Computed values

With vdW-DF2, we obtain for H₃P₂OI₃ (space group P1, triclinic) a total spin moment of 0.00 μB/formula unit.
Calculations on MgO (space group Pm-3m) with HSE06 yield a total spin moment of 0.00 μB/formula unit.